| Compound | Space group | Method | Result |
|---|---|---|---|
| Sr4Se3S | R-3m | DFT-HSE06 | high-frequency dielectric constant 4.54; index of refraction 2.13; double refraction 0.003; normal-incidence reflectance below the band gap 0.131; clamped-ion polarisability 30.6 Å³ per formula unit |
| orthorhombic Y₂CrVO₈ | F222, No. 22 | r2SCAN+U and HSE06 | high-frequency dielectric constant 3.89; lattice contribution to the permittivity ε_latt 8.38; index of refraction 1.97; double refraction 0.206; normal-incidence reflectance below the band gap 0.107; clamped-ion polarisability 18.6 Å³ per formula unit |
| NASICON-type Na₄Zr₂Ge₃O₁₂ | - | DFT-r2SCAN | high-frequency dielectric constant 3.12; lattice contribution to the permittivity ε_latt 9.78; index of refraction 1.77; double refraction 0.049; normal-incidence reflectance below the band gap 0.077; clamped-ion polarisability 28.7 Å³ per formula unit |
| BaNbO2(AsO4) | P21/c | DFT-r2SCAN | high-frequency dielectric constant 3.35; lattice contribution to the permittivity ε_latt 8.38; index of refraction 1.83; double refraction 0.101; normal-incidence reflectance below the band gap 0.086; clamped-ion polarisability 14.7 Å³ per formula unit |